First-principles data

Calculations on rhombohedral Bi2S2Se (space group R-3m, #166) with rev-vdW-DF2 (remark: without LO-TO splitting) yield a highest zone-center phonon of 248 cm-1.
Calculations on hexagonal Ca2MgCu3 (space group P6_3/mmc, #194) with r²SCAN yield an interband ε2 (3 eV) of 5.6 and an interband ε2 (5 eV) of 3.7.